Computed values

Calculations on tetragonal Na₂CdSnS₄ [I-4, #82] with r²SCAN+rVV10 (remark: has imaginary modes) yield a most imaginary phonon frequency of -13 cm-1, a highest phonon frequency of 382 cm-1 and a highest longitudinal phonon frequency at gamma of 382 cm-1.